compound	symmetry	system	method	remark	result
niobium tetrafluoride (NbF4)	I4/mmm, no. 139	two-dimensional crystal, 2L	r²SCAN+rVV10	-	cleavage energy E_cl 0.48 J/m2
C10H22CoN4O16P4	P-1, no. 2	-	r²SCAN+U+rVV10 shifted to the HSE06 gap	-	refractive index in the long-wavelength limit 1.65; electronic dielectric constant 2.72; real part of the complex refractive index at 589 nm 1.67; birefringence in the long-wavelength limit 0.135; birefringence at a wavelength of 589 nm 0.143; Abbe no. 52
magnesium zinc sulfide (Mg3ZnS4)	Pmn21, no. 31	-	r²SCAN+rVV10	-	modulus of rigidity (G) 23 GPa; E 61 GPa
double perovskite LiSr2ReO6	I4/m, no. 87	temp. 300 K	r²SCAN	-	constant-volume volumetric heat capacity ρc_v 2.67 MJ/(m³ K); cubic anharmonicity of the forces at classical thermal amplitudes as a percentage of the harmonic term 16
interface between LaZn5 and Si(001)	-	-	r²SCAN with HSE06 band edges	this method failed its lab check	E_c − E_F at the interface 0.35 eV; E_F − E_v at the interface 0.77 eV
Sc3Pd4In2 intermetallic	P-3m1, no. 164	-	r²SCAN	-	number of electrons in occupied 3d states per Sc atom 1.8; centre of gravity of the occupied Sc 3d states with respect to the Fermi energy -2.20 eV; number of electrons in occupied 4d states per Pd atom 9.3; centre of gravity of the occupied Pd 4d states with respect to the Fermi energy -3.42 eV; number of electrons in occupied 5s states per In atom 1.2; centre of gravity of the occupied In 5s states with respect to the Fermi energy -6.18 eV
calcium aluminum chromium fluoride (Ca2AlCrF10)	P-1, no. 2	-	r²SCAN	-	volume per atom 13.6 Å³/atom
FePd2Ag intermetallic	P4/mmm, no. 123	-	r²SCAN+SOC	-	m_orb(Pd) for M ∥ c 0.030 Bohr magnetons; Pd orbital magnetic moment (spin quantization axis along a) 0.029 Bohr magnetons
NbV4Cr5 intermetallic	P4/mmm, no. 123	-	r²SCAN	-	d ln M/d ln V 3.64; bulk modulus 139 GPa
Ba2Ga3Sn intermetallic	Fmmm, no. 69	-	r²SCAN	-	worst-axis resistivity scaling figure of merit ρ_0 × λ 113 ×10⁻¹⁶ Ω m²
Mo2C	P-31m	-	r²SCAN	-	unscreened Drude plasma energy 4.69 eV; percentage of solar radiation absorbed by an opaque slab 38 %; daylight transmission at 10 nm thickness 18 %; spectral width of the hyperbolic regime 0.00 eV; average interband contribution to Im(ε) in the 800–2500 nm range 48
TaNb2Rh5 intermetallic	Pbam, no. 55	-	r²SCAN	-	reflectivity at 450 nm 58 %; reflectivity at 550 nm 56 %; reflectivity at 633 nm 59 %; reflectivity at 650 nm 60 %
lead bromide iodide (PbIBr)	Pnma, no. 62	-	r²SCAN and r²SCAN+rVV10	-	electronic dielectric constant 6.44; ionic part of the relative permittivity 31.9; index of refraction (n) 2.54; birefringence Δn 0.207; optical reflectivity at photon energies below E_g 0.189; electronic polarizability 15.5 Å³ per formula unit
scandium uranium oxide (Sc2UO6)	P42/mnm, no. 136	-	r²SCAN	-	r2SCAN gap without SOC 2.19 eV
hafnium niobium carbide (HfNbC2)	R-3m, no. 166	-	HSE06	-	N(E) within ~0.2 eV of E_F 0.269 states/eV per atom; Fermi velocity averaged over the Fermi surface 7.550 10⁵ m/s
HfGeO4	I41/a	-	r²SCAN	-	specific heat capacity at room temperature 0.342 J/(g K)
FrZnNiF6	Imma	-	r²SCAN+U	-	hole mass along the a-axis 4.3 mₑ; hole effective mass along b 5.1 mₑ; hole effective mass along [001] 7.7 mₑ
β-AlGaO3/β-Al1.25In0.25Ga0.5O3 on β-Ga2O3(010)	-	-	a dielectric-dependent hybrid+SOC	this method failed a lab check: barrier for holes	valence band offset E_v(β-AlGaO3) − E_v(β-Al1.25In0.25Ga0.5O3) 0.118 eV
CaCuScSeS2	Cmcm, no. 63	-	HSE06	-	electronic dielectric constant 6.58; index of refraction (n) 2.56; birefringence Δn 0.253; optical reflectivity at photon energies below E_g 0.193; electronic polarizability 18.8 Å³ per formula unit
ZrP2S7	Fddd, no. 70	temp. 300 K	r²SCAN+rVV10	-	phonon frequency below which 50% of the heat is carried for a grain size of 100 nm 44 cm⁻¹; phonon frequency below which 90% of the heat is carried for a grain size of 100 nm 140 cm⁻¹
Ni2Ir intermetallic	Pnma, no. 62	-	r²SCAN	-	DOS at the Fermi level (SOC included) 1.19 per eV per atom; atomisation energy per atom including spin-orbit effects 5.15 eV atom⁻¹
HfSi2C3	P3m1, no. 156	tantalum on the silicon site (Ta_Si) (site 3 of 4), 1 out of 16	DD-RSH-CAM	-	theoretical maximum bandgap in the neighbourhood of the Fermi energy 1.480 eV; theoretical energy separation between the highest filled and lowest empty states 0.000 eV; total magnetic moment per cell 1 Bohr magnetons; largest single-site spin moment (m_max) 0.142 Bohr magnetons
BiSe2(100)/CaMg2Bi2(0001)	-	-	r²SCAN+rVV10	-	work of separation 0.79 J/m2; shortest interatomic distance across the interface 2.53 angstrom
Pb6O4(BO3)(NO3)	Pmmn	-	r²SCAN+rVV10	-	calculated density 7.84 g cm⁻³
barium indium germanide (Ba2In5Ge3)	P-4m2, no. 115	-	r²SCAN	-	reflectivity at 450 nm 61 %; reflectivity at 550 nm 62 %; reflectivity at 633 nm 61 %; reflectivity at 650 nm 62 %
cesium copper sulfide (CsCu3S3)	Pm-3n, no. 223	-	r²SCAN	-	volume per atom 19.8 Å³/atom
CuIn15O24	R-3	-	r²SCAN	-	volume per atom 12.9 Å³/atom
Mn(BF4)F	C2/c, no. 15	-	r²SCAN+U	-	conduction-band effective mass 0.66 mₑ
MgCu2SnSe4	P-42m	-	LDA	-	N(E) within ~0.4 eV of E_F 0.204 states/eV per atom
Cs4HBr2F	P2/m	-	HSE06	-	theoretical band-gap energy 4.30 eV
SrMgAu11 intermetallic	C2/m, no. 12	-	r²SCAN	-	unscreened Drude plasma energy 5.22 eV; minimum unscreened ħω_p over polarizations 4.70 eV; plasmonic quality factor −ε_1/ε_2 at 633 nm 1.1; percentage of solar radiation absorbed by an opaque slab 29 %; daylight transmission at 10 nm thickness 37 %; spectral width of the hyperbolic regime 0.00 eV
aluminum silicide (Al6Si5)	R-3c, no. 167	-2.4% equibiaxial strain in (0001)	HSE06	-	lowest optical phonon frequency at Γ (imaginary shown as negative) 70.61 cm⁻¹